First-principles data

Ti$_2$CSi (No. 59)
functional: MACE-MPA-0 (machine-learned potential)
unit cell volume (Z = 2): 103.9 Å³
volume per atom: 12.99 Å³

CsHO (No. 36)
functional: r2SCAN meta-GGA
unit cell volume (12 atoms): 222.6 Å³

WCa$_3$O$_6$ (No. 148)
functional: r2SCAN meta-GGA
unit cell volume (hexagonal axes): 840.0 Å³
number of atoms in the cell: 60
volume per atom: 14.00 Å³

In$_2$CuTe$_4$ (No. 111)
functional: r2SCAN meta-GGA
volume of the unit cell: 232.5 Å³
number of atoms in the cell: 7
volume per atom: 33.21 Å³

Hg$_7$K$_2$ (No. 164)
functional: r²SCAN+rVV10
unit cell volume (9 atoms): 252.0 Å³
volume per atom: 28.00 Å³

Zn$_2$SSe (No. 216)
functional: Stillinger-Weber (force field)
volume of the unit cell: 1372 Å³
number of formula units Z: 16

ZnInGaO4 (R3m)
functional: r2SCAN meta-GGA
unit-cell volume (hexagonal axes): 244.4 Å³
number of formula units Z: 3

Li3In2CoO6 (C2/m)
functional: DFT (PBEsol)
cell volume: 239.5 Å³
number of formula units Z: 2
volume per atom: 9.979 Å³

MgPb4SnSe6 (P2/m)
functional: PET-OMAD-S (machine-learned potential)
cell volume (12 atoms): 320.8 Å³

BaLaThCu2AuBi4 (Cc)
functional: r2SCAN meta-GGA
unit-cell volume: 1089 Å³
number of atoms in the cell: 40
volume per atom: 27.22 Å³

InZn$_6$La$_2$ (No. 164)
functional: r2SCAN meta-GGA
cell volume: 183.6 Å³
number of atoms in the cell: 9

Sr2AuN (R-3m)
functional: PBEsol+D3(BJ)
unit cell volume (hexagonal axes): 267.1 Å³
number of formula units Z: 3

Na3BiAs6Se12 (P-3)
functional: DFT (PBEsol)
conventional cell volume (22 atoms): 566.1 Å³

Yb2Pd5Pt (I4/mmm)
functional: PET-OMat-S (machine-learned potential)
unit cell volume (16 atoms): 273.1 Å³

PdNb$_3$B$_6$ (No. 38)
functional: r2SCAN meta-GGA
conventional cell volume (20 atoms): 197.8 Å³
volume per atom: 9.890 Å³

NbMg$_2$N$_3$ (No. 14)
functional: r2SCAN meta-GGA
cell volume V (24 atoms): 252.7 Å³
volume per atom: 10.53 Å³

MnSnP$_2$O$_8$ (No. 11)
functional: r²SCAN+U
volume of the unit cell (Z = 2): 296.6 Å³
volume per atom: 12.36 Å³

parascandolaite (MgKF$_3$)
functional: PBE0
unit cell volume (Z = 1): 64.20 Å³

GaBP$_2$ (No. 156)
functional: DFT (PBE)
unit-cell volume: 64.09 Å³
number of atoms in the cell: 4

Ta$_2$ZrNbGe$_2$ (No. 107)
functional: r²SCAN-L
unit cell volume (Z = 2): 216.9 Å³
volume per atom: 18.07 Å³

PtRu$_5$W$_2$ (No. 38)
functional: r²SCAN+rVV10
volume of the unit cell (16 atoms): 225.3 Å³
volume per atom: 14.08 Å³

PdIrGe (P63mc)
functional: r²SCAN+D3(BJ)-ATM
cell volume (6 atoms): 90.69 Å³
volume per atom: 15.11 Å³

AuMo$_3$ (No. 225)
functional: DFT (PBE)
conventional cell volume: 262.7 Å³
number of atoms in the cell: 16

Hf$_2$GeSiO$_8$ (No. 12)
functional: RPBE
cell volume V: 264.9 Å³
number of formula units Z: 2
volume per atom: 11.04 Å³

oP10-FeB$_4$
functional: r2SCAN meta-GGA
volume of the conventional unit cell: 71.17 Å³
number of atoms in the cell: 10

Pb$_2$Eu$_6$NF (No. 225)
functional: r2SCAN meta-GGA
volume of the conventional unit cell (Z = 4): 1055 Å³
volume per atom: 26.38 Å³

Ni$_2$PdCu$_3$Fe$_6$ (No. 123)
functional: DFT (PBEsol)
volume of the conventional unit cell (12 atoms): 137.6 Å³

NbC (No. 194)
functional: DFT (PBE)
unit cell volume: 52.85 Å³
number of formula units Z: 2
volume per atom: 13.21 Å³

W$_3$Ti$_2$N$_5$ (No. 187)
functional: PET-MAD-S 1.6 (machine-learned potential)
cell volume V: 99.27 Å³
number of atoms in the cell: 10
volume per atom: 9.927 Å³

Ru$_4$HfGe$_3$ (No. 47)
functional: DFT (PBEsol)
volume of the conventional unit cell: 113.5 Å³
number of atoms in the cell: 8
volume per atom: 14.19 Å³

Ni$_3$Sm$_5$C (No. 63)
functional: r2SCAN meta-GGA
unit cell volume: 785.2 Å³
number of formula units Z: 4
volume per atom: 21.81 Å³

HfBiCs$_5$O$_3$ (No. 11)
functional: r²SCAN+rVV10
conventional cell volume (Z = 2): 638.4 Å³
volume per atom: 31.92 Å³